Computed values

Crystal & Symmetry & Case & Theory & Remark & Result \\
\hline
C16H14Cl2N4OZn & P-1 & - & r2SCAN+rVV10 & - & field gradient Vzz (Zn) 4.20 ×10²¹ V/m²; field gradient's asymmetry (Zn) 0.97; quadrupole coupling size (Zn) 12.4 MHz; highest NQR line (Zn) 3.30 MHz; field gradient Vzz (O) 17.9 ×10²¹ V/m²; field gradient's asymmetry (O) 0.68 \\
In2Ga2PSb3 & P3m1 & neutral In-on-Ga antisite (next to 1 P and 3 Sb), 32-atom cell, from the pure elements & DFT-HSE06 & doubtful: it includes the strain energy of another functional's geometry & defect formation energy 0.22 eV \\
PdV2O6 & C2/c & hole transport & HSE06 + spin-orbit coupling & - & Seebeck coefficient at 300 K (doping 1e+18 per cm³) 602 μV/K; Seebeck coefficient at 300 K (doping 1e+19 per cm³) 405 μV/K; Seebeck coefficient at 300 K (doping 1e+20 per cm³) 216 μV/K; Seebeck coefficient at 300 K (doping 1e+21 per cm³) 76 μV/K \\
Pr(HCO2)3 & R3m & - & DFT-r2SCAN & - & electrons per atom (filled shells, O 2p) 4.7; band centre from the valence band top (filled shells, O 2p) -2.95 eV \\
C4H6FKN2O6S & P-1 & electrons in the conduction band & r2SCAN + spin-orbit coupling & The electrons are so heavy that they may hop rather than move in bands, which the calculation assumes & Seebeck coefficient at 600 K (doping 1e+18 per cm³) -764 μV/K; Seebeck coefficient at 600 K (doping 1e+19 per cm³) -565 μV/K; Seebeck coefficient at 600 K (doping 1e+20 per cm³) -366 μV/K; Seebeck coefficient at 600 K (doping 1e+21 per cm³) -161 μV/K \\
WRu3 & P-6m2 & - & DFT-r2SCAN & - & mean linear thermal expansion at 300 K 6.9 ppm/K; mean linear thermal expansion from 300 to 1000 K 7.3 ppm/K; fully quasi harmonic thermal expansion at 300 K 7.2 ppm/K; electrons part of thermal expansion 0.1 ppm/K; mean Gruneisen parameter at 300 K 2.35; thermal pressure at 300 K 6.7 MPa/K \\
MgBe2Te3 & Cc & - & r2SCAN+rVV10 and r2SCAN & - & elastic constant (C46) -7.8 GPa \\
CaPbSb2O8 & P-1 & - & DFT-r2SCAN & - & shear modulus 79 GPa; Young's modulus 204 GPa \\